First-principles data

crystal & space group & method & result \\
\hline
Ni9Se8 & Fm-3m & DFT-r2SCAN & mean Bader charge (Ni) 0.37 e; mean Bader charge (Se) -0.42 e \\
tetragonal Mg$_{12}$In$_3$Bi & P4/mmm, no. 123 & DFT-r2SCAN & mean Bader charge (Mg) 1.10 e; mean Bader charge (In) -3.52 e; mean Bader charge (Bi) -2.65 e \\
tetragonal CaNiSi$_3$ & I4mm, no. 107 & DFT-r2SCAN & mean Bader charge (Ca) 1.37 e; mean Bader charge (Ni) -0.90 e; mean Bader charge (Si) -0.16 e \\
Zr3TaC4 & Pm-3m & DFT-r2SCAN & mean Bader charge (Zr) 2.01 e; mean Bader charge (Ta) 1.98 e; mean Bader charge (C) -2.00 e \\